Si₂N₂O(110) deposited on NiSi(001) by r²SCAN+rVV10 (remark: an idealized interface; this method failed its lab check) → relaxed-ion interfacial 1/C 0.0 m²/F, EOT increase with ions allowed to relax 0.0 Å